Ge2O6Sb (C2/c, no. 15), 121Sb Mössbauer parameters / DFT-r2SCAN / chemical isomer shift of antimony with respect to InSb: -2.31 mm/s / Sb Mössbauer quadrupole coupling constant e²qQ: -1.77 mm/s / principal EFG component Vzz at the Sb site: 4.04 ×10²¹ V/m² / EFG asymmetry (Sb): 0.74
Ag2S4SbTe (C2/c, no. 15), 121Sb Mössbauer parameters / DFT-r2SCAN / chemical isomer shift of antimony with respect to InSb: -7.83 mm/s / Sb Mössbauer quadrupole coupling constant e²qQ: -1.08 mm/s / principal EFG component Vzz at the Sb site: 2.46 ×10²¹ V/m² / EFG asymmetry (Sb): 0.76
Ba6SbTe2I3 (C2/m), 121Sb Mössbauer spectrum / r2SCAN+rVV10 / chemical isomer shift of antimony with respect to InSb: 1.14 mm/s / Sb Mössbauer quadrupole coupling constant e²qQ: -1.36 mm/s / principal EFG component Vzz at the Sb site: 3.10 ×10²¹ V/m² / EFG asymmetry (Sb): 0.07
Au3Dy3Sb4 (I-43d, no. 220), 121Sb Mössbauer parameters / DFT-r2SCAN / chemical isomer shift of antimony with respect to InSb: 0.48 mm/s / Sb Mössbauer quadrupole coupling constant e²qQ: 9.71 mm/s / principal EFG component Vzz at the Sb site: -22.1 ×10²¹ V/m² / EFG asymmetry (Sb): 0.00
Ca2La3O14Sb3 (R-3m, no. 166), 121Sb Mössbauer parameters / DFT-r2SCAN / chemical isomer shift of antimony with respect to InSb: 7.94 mm/s / Sb Mössbauer quadrupole coupling constant e²qQ: 6.54 mm/s / principal EFG component Vzz at the Sb site: -14.9 ×10²¹ V/m² / EFG asymmetry (Sb): 0.08
CrO6SbSn (P-31c, no. 163), 121Sb Mössbauer parameters / DFT-r2SCAN / chemical isomer shift of antimony with respect to InSb: 7.97 mm/s / Sb Mössbauer quadrupole coupling constant e²qQ: -1.55 mm/s / principal EFG component Vzz at the Sb site: 3.54 ×10²¹ V/m² / EFG asymmetry (Sb): 0.00
Ag3S4Sb (I-42m, no. 121), 121Sb Mössbauer parameters / DFT-r2SCAN / chemical isomer shift of antimony with respect to InSb: 1.33 mm/s / Sb Mössbauer quadrupole coupling constant e²qQ: -0.14 mm/s / principal EFG component Vzz at the Sb site: 0.32 ×10²¹ V/m² / EFG asymmetry (Sb): 0.00
SrPt2SnSb (P4/nmm), 121Sb Mössbauer spectrum / DFT-r2SCAN / chemical isomer shift of antimony with respect to InSb: 1.51 mm/s / Sb Mössbauer quadrupole coupling constant e²qQ: -0.70 mm/s / principal EFG component Vzz at the Sb site: 1.59 ×10²¹ V/m² / EFG asymmetry (Sb): 0.00
Ag6F12Sb (R-3, no. 148), 121Sb Mössbauer parameters / DFT-r2SCAN / chemical isomer shift of antimony with respect to InSb: 9.42 mm/s / Sb Mössbauer quadrupole coupling constant e²qQ: -0.13 mm/s / principal EFG component Vzz at the Sb site: 0.30 ×10²¹ V/m² / EFG asymmetry (Sb): 0.00
O7Sb2Te2 (C2/m, no. 12), 121Sb Mössbauer parameters / r2SCAN+rVV10 / chemical isomer shift of antimony with respect to InSb: -6.00 mm/s / Sb Mössbauer quadrupole coupling constant e²qQ: 17.58 mm/s / principal EFG component Vzz at the Sb site: -40.1 ×10²¹ V/m² / EFG asymmetry (Sb): 0.34
HgISb (C2/m, no. 12), 121Sb Mössbauer parameters / r2SCAN+rVV10 / chemical isomer shift of antimony with respect to InSb: -2.80 mm/s / Sb Mössbauer quadrupole coupling constant e²qQ: 6.32 mm/s / principal EFG component Vzz at the Sb site: -14.4 ×10²¹ V/m² / EFG asymmetry (Sb): 0.62
Pt6RhSb (P4/mmm, no. 123), 121Sb Mössbauer parameters / DFT-r2SCAN / chemical isomer shift of antimony with respect to InSb: 1.10 mm/s / Sb Mössbauer quadrupole coupling constant e²qQ: 0.56 mm/s / principal EFG component Vzz at the Sb site: -1.27 ×10²¹ V/m² / EFG asymmetry (Sb): 0.00
Sc6RhSb2 (P-62m), 121Sb Mössbauer spectrum / DFT-r2SCAN / chemical isomer shift of antimony with respect to InSb: 1.81 mm/s / Sb Mössbauer quadrupole coupling constant e²qQ: 0.45 mm/s / principal EFG component Vzz at the Sb site: -1.02 ×10²¹ V/m² / EFG asymmetry (Sb): 0.00
MnSbSe5Sr2 (Cmc21, no. 36), 121Sb Mössbauer parameters / r2SCAN+rVV10 / chemical isomer shift of antimony with respect to InSb: -6.68 mm/s / Sb Mössbauer quadrupole coupling constant e²qQ: 4.88 mm/s / principal EFG component Vzz at the Sb site: -11.1 ×10²¹ V/m² / EFG asymmetry (Sb): 0.00
Ba3O6Sb2 (C2/m, no. 12), 121Sb Mössbauer parameters / DFT-r2SCAN / chemical isomer shift of antimony with respect to InSb: -2.06 mm/s / Sb Mössbauer quadrupole coupling constant e²qQ: 14.99 mm/s / principal EFG component Vzz at the Sb site: -34.2 ×10²¹ V/m² / EFG asymmetry (Sb): 0.03
O13Pb4Sb3Tl (R3m, no. 160), 121Sb Mössbauer parameters / DFT-r2SCAN / chemical isomer shift of antimony with respect to InSb: 8.08 mm/s / Sb Mössbauer quadrupole coupling constant e²qQ: 5.16 mm/s / principal EFG component Vzz at the Sb site: -11.8 ×10²¹ V/m² / EFG asymmetry (Sb): 0.03